Calculated properties

Crystal, Space group, Functional, Result
Ga4AlAsSb4, R3m, HSE06, unit cell volume (hexagonal axes) 834.8 Å³; number of formula units Z 3
MgYPd2, P4/mmm, HSEsol, unit cell volume 73.30 Å³; number of atoms in the cell 4
Zr3Al3C5, P63/mmc, LDA, volume of the unit cell (Z = 2) 258.9 Å³
Mg6ZnGa, I4/mmm, OFR2, volume of the conventional unit cell (16 atoms) 316.1 Å³